Simulation summary

At the r2SCAN meta-GGA level, Co1 Ga2 Mn1 (#139) shows a mean Bader basin volume (Mn) of 11.5 Å³, a mean Bader basin volume (Co) of 12.9 Å³ and a mean Bader basin volume (Ga) of 13.9 Å³.
At the r2SCAN meta-GGA level, Ga3 Th1 Zn4 (#123) shows an electrons per atom (filled shells, Ga 4s) of 1.3, a band centre from the Fermi level (filled shells, Ga 4s) of -7.12 eV, an electrons per atom (filled shells, Ga 4p) of 3.0 and a band centre from the Fermi level (filled shells, Ga 4p) of -3.21 eV.